Q: What does DFT (r2SCAN) give for NaGd₂TaO₆ (P2₁/c)?
A: The field gradient Vzz (Na) is -1.05 ×10²¹ V/m², the field gradient's asymmetry (Na) is 0.82, the quadrupole coupling size (Na) is 2.65 MHz, the highest NQR line (Na) is 1.46 MHz, the field gradient Vzz (Gd) is 19.5 ×10²¹ V/m² and the field gradient's asymmetry (Gd) is 0.97.

Task: estimate the DFT (r2SCAN) result for LaGa₂Ge₂ (I4/mmm).
Answer: field gradient Vzz (La) -7.40 ×10²¹ V/m², field gradient's asymmetry (La) 0.00, quadrupole coupling size (La) 36.8 MHz, highest NQR line (La) 7.89 MHz, field gradient Vzz (Ga) -5.05 ×10²¹ V/m² and field gradient's asymmetry (Ga) 0.00

Task: estimate the DFT (r2SCAN) result for WCr3B4 (Imm2).
Answer: field gradient Vzz (W) -2.79 ×10²¹ V/m² and field gradient's asymmetry (W) 0.88

Task: estimate the DFT (r2SCAN) result for Mg5CrRh6 (Immm).
Answer: field gradient Vzz (Cr) -0.17 ×10²¹ V/m², field gradient's asymmetry (Cr) 0.36, quadrupole coupling size (Cr) 0.606 MHz and highest NQR line (Cr) 0.310 MHz

Q: What does r2SCAN+rVV10 give for SrIn₂SnBi₂ (Pmc2₁)?
A: The field gradient Vzz (Sr) is 2.79 ×10²¹ V/m², the field gradient's asymmetry (Sr) is 0.13, the quadrupole coupling size (Sr) is 20.6 MHz, the highest NQR line (Sr) is 3.43 MHz, the field gradient Vzz (Sn) is 7.33 ×10²¹ V/m² and the field gradient's asymmetry (Sn) is 0.05.

Q: What does DFT (r2SCAN) give for MoFe2GaN (P4/mmm)?
A: The field gradient Vzz (Mo) is -12.5 ×10²¹ V/m², the field gradient's asymmetry (Mo) is 0.00, the quadrupole coupling size (Mo) is 6.66 MHz, the highest NQR line (Mo) is 2.00 MHz, the field gradient Vzz (Fe) is -5.38 ×10²¹ V/m² and the field gradient's asymmetry (Fe) is 0.15.

Q: What does DFT (r2SCAN) give for Sc₃TiIr₄ (P4/mmm)?
A: The field gradient Vzz (Ti) is 0.08 ×10²¹ V/m², the field gradient's asymmetry (Ti) is 0.00, the quadrupole coupling size (Ti) is 0.448 MHz and the highest NQR line (Ti) is 0.096 MHz.

Task: estimate the DFT (r2SCAN) result for ScMg3Pd4 (P4/mmm).
Answer: field gradient Vzz (Sc) 1.10 ×10²¹ V/m², field gradient's asymmetry (Sc) 0.00, quadrupole coupling size (Sc) 5.84 MHz, highest NQR line (Sc) 1.25 MHz, field gradient Vzz (Pd) 4.14 ×10²¹ V/m² and field gradient's asymmetry (Pd) 0.77

Task: estimate the DFT (r2SCAN) result for Ca2Pt4ZnSb3 (P-4m2).
Answer: field gradient Vzz (Ca) 0.26 ×10²¹ V/m², field gradient's asymmetry (Ca) 0.93, quadrupole coupling size (Ca) 0.260 MHz, highest NQR line (Ca) 0.051 MHz, field gradient Vzz (Zn) 1.63 ×10²¹ V/m² and field gradient's asymmetry (Zn) 0.00

Task: estimate the DFT (r2SCAN) result for NiPdTe₂ (P1̄).
Answer: field gradient Vzz (Ni) -4.34 ×10²¹ V/m², field gradient's asymmetry (Ni) 0.56, quadrupole coupling size (Ni) 17.0 MHz and highest NQR line (Ni) 8.93 MHz

Q: What does DFT (r2SCAN) give for Sr3Pd2Ga4 (C2/m)?
A: The field gradient Vzz (Pd) is 7.94 ×10²¹ V/m², the field gradient's asymmetry (Pd) is 0.48, the quadrupole coupling size (Pd) is 127 MHz and the highest NQR line (Pd) is 36.5 MHz.

Q: What does r2SCAN+rVV10 give for BaGa₂SnS₆ (C2/c)?
A: The field gradient Vzz (Ba) is 7.65 ×10²¹ V/m², the field gradient's asymmetry (Ba) is 0.20, the quadrupole coupling size (Ba) is 43.6 MHz, the highest NQR line (Ba) is 22.0 MHz, the field gradient Vzz (Ga) is 1.54 ×10²¹ V/m² and the field gradient's asymmetry (Ga) is 0.87.

Task: estimate the r2SCAN+U+rVV10 result for Rb₂CrCl₄ (I4/mmm).
Answer: field gradient Vzz (Rb) -0.88 ×10²¹ V/m², field gradient's asymmetry (Rb) 0.00, quadrupole coupling size (Rb) 2.83 MHz, highest NQR line (Rb) 1.41 MHz, field gradient Vzz (Cr) 4.17 ×10²¹ V/m² and field gradient's asymmetry (Cr) 0.00

Q: What does DFT (r2SCAN) give for ZrTiB₄ (P6/mmm)?
A: The field gradient Vzz (Zr) is 4.26 ×10²¹ V/m², the field gradient's asymmetry (Zr) is 0.00, the quadrupole coupling size (Zr) is 18.1 MHz, the highest NQR line (Zr) is 5.43 MHz, the field gradient Vzz (Ti) is 1.66 ×10²¹ V/m² and the field gradient's asymmetry (Ti) is 0.00.

Task: estimate the DFT (r2SCAN) result for Ba6Ag5Sn (Immm).
Answer: field gradient Vzz (Sn) 5.45 ×10²¹ V/m² and field gradient's asymmetry (Sn) 0.93

Task: estimate the r2SCAN+U result for TlNiAsO₄ (R3̄).
Answer: field gradient Vzz (Tl) 1.22 ×10²¹ V/m², field gradient's asymmetry (Tl) 0.00, field gradient Vzz (Ni) -0.10 ×10²¹ V/m², field gradient's asymmetry (Ni) 0.06, quadrupole coupling size (Ni) 0.393 MHz and highest NQR line (Ni) 0.197 MHz

Task: estimate the r2SCAN+U result for 2H-BaMnO₃ (P6₃/mmc).
Answer: field gradient Vzz (Ba) 10.4 ×10²¹ V/m², field gradient's asymmetry (Ba) 0.00, quadrupole coupling size (Ba) 59.4 MHz, highest NQR line (Ba) 29.7 MHz, field gradient Vzz (Mn) -1.94 ×10²¹ V/m² and field gradient's asymmetry (Mn) 0.00

Q: What does DFT (r2SCAN) give for KBe₂AlF₈ (R3̄m)?
A: The field gradient Vzz (K) is 3.02 ×10²¹ V/m², the field gradient's asymmetry (K) is 0.00, the quadrupole coupling size (K) is 4.41 MHz, the highest NQR line (K) is 2.20 MHz, the field gradient Vzz (Be) is -0.47 ×10²¹ V/m² and the field gradient's asymmetry (Be) is 0.00.

Task: estimate the DFT (r2SCAN) result for LaNi5Zn7 (Imm2).
Answer: field gradient Vzz (La) 5.12 ×10²¹ V/m², field gradient's asymmetry (La) 0.42, quadrupole coupling size (La) 25.5 MHz and highest NQR line (La) 5.37 MHz

Task: estimate the r2SCAN+U result for Zn₂Fe(PO₄)₂·4H₂O (P2₁/c).
Answer: field gradient Vzz (Zn) 2.86 ×10²¹ V/m², field gradient's asymmetry (Zn) 0.44, quadrupole coupling size (Zn) 8.43 MHz, highest NQR line (Zn) 2.44 MHz, field gradient Vzz (Fe) 21.0 ×10²¹ V/m² and field gradient's asymmetry (Fe) 0.17

Task: estimate the DFT (r2SCAN) result for calcite-type ScBO3 (R-3c).
Answer: field gradient Vzz (Sc) -1.90 ×10²¹ V/m², field gradient's asymmetry (Sc) 0.00, quadrupole coupling size (Sc) 10.1 MHz, highest NQR line (Sc) 2.17 MHz, field gradient Vzz (B) 2.77 ×10²¹ V/m² and field gradient's asymmetry (B) 0.00

Task: estimate the DFT (r2SCAN) result for NaNb13O33 (C2/m).
Answer: field gradient Vzz (Na) 1.63 ×10²¹ V/m², field gradient's asymmetry (Na) 0.36, quadrupole coupling size (Na) 4.09 MHz and highest NQR line (Na) 2.09 MHz